Calculated properties

## Mg2ZnCd5O8 (space group Pm, No. 6)
WC results
unit-cell volume (16 atoms): 233.7 Å³

## PdPt4Ni3 (space group I4/mmm, No. 139)
PBEsol results
unit-cell volume: 213.7 Å³
number of atoms in the cell: 16

## Mo2Co (space group I4/mcm, No. 140)
r2SCAN results
unit-cell volume: 166.8 Å³
number of atoms in the cell: 12

## SiO2 (space group Cc, No. 9)
MACE-MPA-0 (machine-learned potential) results
unit-cell volume: 380.0 Å³
number of atoms in the cell: 24
volume per atom: 15.83 Å³

## WIr2Ni (space group P4/mmm, No. 123)
PBEsol results
unit-cell volume (Z = 1): 54.25 Å³

## Mg2CuAgSb2 (space group P-4m2, No. 115)
WC results
unit-cell volume: 129.8 Å³
number of atoms in the cell: 6

## ScRu2Al (space group Fm-3m, No. 225)
PBE results
unit-cell volume (Z = 4): 240.3 Å³

## ZnBeI4 (space group I222, No. 23)
r2SCAN+rVV10 results
unit-cell volume (Z = 2): 432.1 Å³

## Li2BaPd (space group P4/nmm)
PBE results
unit-cell volume (Z = 2): 219.8 Å³

## NaO2I (space group C2/c, No. 15)
MACE-MPA-0 (machine-learned potential) results
unit-cell volume (16 atoms): 294.0 Å³

## ZrCoSi (space group Pnma)
r2SCAN+rVV10 results
unit-cell volume (12 atoms): 174.4 Å³

## CsKLi2Sn2S4 (space group Cm, No. 8)
PBEsol results
unit-cell volume: 537.2 Å³
number of atoms in the cell: 20